| Compound | Symmetry | Case | Method | Remark | Result |
|---|---|---|---|---|---|
| monoclinic lutetium hafnium oxide (Lu2Hf2O7) | C2/m | p-type transport | r²SCAN with spin–orbit coupling | - | absolute Seebeck coefficient S(T = 900 K) at doping level N = 1e+18 cm⁻³ 823 μV/K; absolute Seebeck coefficient S(T = 900 K) at doping level N = 1e+19 cm⁻³ 624 μV/K; absolute Seebeck coefficient S(T = 900 K) at doping level N = 1e+20 cm⁻³ 427 μV/K; absolute Seebeck coefficient S(T = 900 K) at doping level N = 1e+21 cm⁻³ 234 μV/K |
| triclinic CuC10O2N2H8S2 | P-1 | - | r²SCAN+rVV10 | - | heat of formation 0.0 eV per atom |
| monoclinic AsP5 | Cm | substitutional S impurity at the P site, 2a site (0.26, 0, 0.14), most favorable growth conditions for the defect | r²SCAN+rVV10 with HSE06 band edges | - | formation energy (EF = Eg/2) 1.03 eV |
| monoclinic La3SbO3 | C2/m | (10-2) surface plane, terminated by 2 O, with LaO beneath, from the bulk band edges | HSE06 hybrid DFT | - | surface EA 1.8 eV |
| rhombohedral intermetallic CaCu2Al | R-3m | - | DFT (PBEsol) | - | Debye temperature ΘD from the average sound velocity 353.7 K |
| tetragonal intermetallic LaMg4Ag5 | P4/mmm | - | r2SCAN meta-GGA | - | electric field gradient (EFG) Vzz at lanthanum nuclei -20.6 ×10²¹ V/m²; quadrupole asymmetry parameter for lanthanum 0.00; modulus of the lanthanum nuclear quadrupole coupling e²Qq/h 103 MHz; highest-frequency La NQR line 22.0 MHz |
| wurtzite ZnO | P6_3mc | defect pair of a substitutional N impurity at the O site and a substitutional Li impurity at the Zn site | r2SCAN meta-GGA | - | metastable transition level ε(+1/0) measured from the VBM -0.19 eV; metastable transition level ε(0/-1) measured from the VBM 0.29 eV |
| orthorhombic Cd3TeS2 | Fdd2 | Cd monovacancy, 16b (0.02 0.08 0.51), allowed μi giving the lowest defect E_form | r²SCAN+rVV10 with HSE06 band edges | - | charge-state -2 formation energy (EF at the VB maximum) 3.59 eV |
| cubic lanthanum yttrium oxide (LaY3O6) | Ia-3 | - | r2SCAN meta-GGA | - | electric field gradient (EFG) Vzz at oxygen nuclei -1.74 ×10²¹ V/m²; quadrupole asymmetry parameter for oxygen 0.33; modulus of the oxygen nuclear quadrupole coupling e²Qq/h 1.08 MHz; highest-frequency O NQR line 0.316 MHz |
| orthorhombic Mn(BF4)2 | Pnma | - | HSE06 hybrid DFT | - | size of the largest magnetic moment inside any manganese atomic sphere 4.34 Bohr magnetons |
| triclinic lithium thorium tin chloride (Li2ThSnCl8) | P-1 | - | r²SCAN+rVV10 | - | density of states effective mass for electrons 7.7 mₑ; effective density of states for electrons at T = 300 K 5.4e+20 cm⁻³; energy separation to the next conduction band 0.03 eV; valence-band hole effective mass 2.5 mₑ; density-of-states mass md* for holes 4.8 mₑ; NV (300 K) 2.6e+20 cm⁻³ |
| trigonal thallium hafnium nitride (TlHf2N3) | P-3m1 | - | r2SCAN meta-GGA | - | heat of formation -1.3 eV per atom |
| rhombohedral lanthanum zinc ruthenium oxide (La2ZnRuO6) | R-3 | - | r2SCAN meta-GGA | - | density of states effective mass for electrons 2.9 mₑ; effective density of states for electrons at T = 300 K 1.2e+20 cm⁻³; E(next same-spin CB) − E(lowest CB) 0.24 eV; separation between the spin-up and spin-down conduction band minima 1.54 eV; valence-band hole effective mass 6.2 mₑ; density-of-states mass md* for holes 8.8 mₑ |
| orthorhombic barium calcium titanium oxide (BaCaTi2O6) | Amm2 | - | DFT-LDA | doubtful: it includes the strain energy of another functional's geometry | heat of formation -3.5 eV per atom |
| trigonal hafnium zirconium vanadium nitride (HfZr2VN4) | P3m1 | - | r²SCAN+SOC | - | DOS near EF (about ±0.2 eV) 0.509 states/eV per atom |
| monoclinic RbLiSiAs2 | C2/m | - | r²SCAN+rVV10 | - | n(Rb 4p) per atom summed over filled states 6.0; Rb 4p-band center vs. VBM (occupied states) -12.36 eV; n(Si 3p) per atom summed over filled states 2.5; n(As 4s) per atom summed over filled states 1.6; As 4s-band center vs. VBM (occupied states) -10.83 eV; n(As 4p) per atom summed over filled states 4.1 |